Computed values

Q: What does HSE06+D3(BJ) give for SnPt$_3$Te$_8$ (No. 164) (under biaxial strain of -1% in the (0001) plane)?
A: The density of states within about 0.4 eV of the Fermi energy is 0.275 states/eV per atom.